First-principles data

[r²SCAN+rVV10 shifted to the HSE06 gap] Ba4GeP4 (P42/nmc): theoretical absorption onset relative to the band gap = 0.44 eV, absorption threshold for vertical transitions at α = 10 μm⁻¹ = 1.88 eV, optical absorption coefficient for vertical transitions at a wavelength of 589 nm = 13 per μm, ideal PCE at 0.5 μm absorber thickness (direct transitions only) = 20.9 %
[r²SCAN shifted to the HSE06 gap] OsCa2IO6 (C2/m): theoretical absorption onset relative to the band gap = 0.19 eV, absorption threshold for vertical transitions at α = 10 μm⁻¹ = 1.85 eV, optical absorption coefficient for vertical transitions at a wavelength of 589 nm = 18 per μm, ideal PCE at 0.5 μm absorber thickness (direct transitions only) = 24.2 %
[r²SCAN shifted to the HSE06 gap] ErS2 (P21/c) (remark: 4f levels left out): theoretical absorption onset relative to the band gap = 1.62 eV, absorption threshold for vertical transitions at α = 10 μm⁻¹ = 2.76 eV, optical absorption coefficient for vertical transitions at a wavelength of 589 nm = 0.022 per μm, ideal PCE at 0.5 μm absorber thickness (direct transitions only) = 3.6 %
[r²SCAN+U shifted to the HSE06 gap] CoZnO3 (C2/c): theoretical absorption onset relative to the band gap = 0.02 eV, absorption threshold for vertical transitions at α = 10 μm⁻¹ = 2.31 eV, optical absorption coefficient for vertical transitions at a wavelength of 589 nm = 2.4 per μm, ideal PCE at 0.5 μm absorber thickness (direct transitions only) = 23.5 %
[r²SCAN+rVV10 shifted to the HSE06 gap] NaCmTe2 (R-3m): theoretical absorption onset relative to the band gap = 0.21 eV, absorption threshold for vertical transitions at α = 10 μm⁻¹ = 2.74 eV, optical absorption coefficient for vertical transitions at a wavelength of 589 nm = 1.4 per μm, ideal PCE at 0.5 μm absorber thickness (direct transitions only) = 18.6 %
[r²SCAN+rVV10 shifted to the HSE06 gap] AsP3 (R3m): theoretical absorption onset relative to the band gap = 1.40 eV, absorption threshold for vertical transitions at α = 10 μm⁻¹ = 2.67 eV, optical absorption coefficient for vertical transitions at a wavelength of 589 nm = 1.5 per μm, ideal PCE at 0.5 μm absorber thickness (direct transitions only) = 4.2 %
[r²SCAN shifted to the HSE06 gap] NaTcO(PO4) (C2/c): theoretical absorption onset relative to the band gap = 0.05 eV, absorption threshold for vertical transitions at α = 10 μm⁻¹ = 3.24 eV, optical absorption coefficient for vertical transitions at a wavelength of 589 nm = 0.00 per μm, ideal PCE at 0.5 μm absorber thickness (direct transitions only) = 8.8 %
[r²SCAN+rVV10 shifted to the HSE06 gap] Tl2GeCl4 (I4/mmm): theoretical absorption onset relative to the band gap = 0.00 eV, absorption threshold for vertical transitions at α = 10 μm⁻¹ = 2.05 eV, optical absorption coefficient for vertical transitions at a wavelength of 589 nm = 11 per μm, ideal PCE at 0.5 μm absorber thickness (direct transitions only) = 23.8 %